Computed values

| crystal | space group | case | theory | result |
|---|---|---|---|---|
| tetragonal CdMn$_2$Si | P4/mmm, No. 123 | - | DFT (PBE) | density of states N(E) averaged over approximately E$_F$ ± 0.2 eV 0.545 states/eV per atom; avg. Fermi velocity v$_F$ 3.894 10⁵ m/s; spin polarisation near the Fermi level -37.58 %; maximum local spin moment 2.246 Bohr magnetons |
| tetragonal titanium trialuminide (TiAl$_3$) | P4/mmm, No. 123 | on the lattice of CoAl3 | DFT (PBEsol) | density of states N(E) averaged over approximately E$_F$ ± 0.2 eV 0.720 states/eV per atom |